DFT results

La₄AsSe₃ (space group I4/mmm) by r2SCAN+rVV10 -> shear modulus 40.0 GPa, tensile modulus 102 GPa, Poisson coefficient 0.27, mass per unit volume 6.34 g/cm³, bulk modulus of elasticity 75.2 GPa, universal anisotropy index (5G_V/GR + KV/KR − 6) 2.1